Compound & Space group & Functional & Undoped carriers of each sign (600 K) [per cm³] & Undoped carriers of each sign (900 K) [per cm³] \\
\hline
Ca$_{4}$GeP$_{4}$ & P4$_{2}$/nmc, #137 & HSE06 with spin–orbit coupling & 3e+16 & 7.6e+17 \\